Calculated properties

* GaAlN2 in P3m1: DFT (PBEsol) entropy at 298.15 K 53.96 J/(mol K)
* delta1-MoN: DFT (r2SCAN) entropy at 298.15 K 38.66 J/(mol K)
* CuSiAsS in R3m: DFT (PBEsol) entropy at 298.15 K 110.72 J/(mol K)
* Zn2STe in P3m1: DFT (PBEsol) entropy at 298.15 K 144.28 J/(mol K)
* Ga2AsSb in P3m1: DFT (PBEsol) entropy at 298.15 K 145.68 J/(mol K)
* cinnabar-type HgTe: DFT (r2SCAN) entropy at 298.15 K 112.52 J/(mol K); vs measured: HgTe (F-43m): standard entropy = 27 cal/(mol K) (298 K)
* IrRh in P-6m2: DFT (r2SCAN) entropy at 298.15 K 70.66 J/(mol K)
* MgSi2 in R-3m: DFT (PBEsol) entropy at 298.15 K 78.00 J/(mol K)
* TiMo3 in P4/mmm: PET-OMAD-S (machine-learned potential) entropy at 298.15 K 114.08 J/(mol K)
* MgCuP in P4/nmm: DFT (PBEsol) entropy at 298.15 K 87.69 J/(mol K)
* Pb3SSe2 in P-3m1: PET-OMAD-S (machine-learned potential) entropy at 298.15 K 304.50 J/(mol K)
* SrAuAs in P63/mmc: PET-OMAD-S (machine-learned potential) entropy at 298.15 K 132.72 J/(mol K)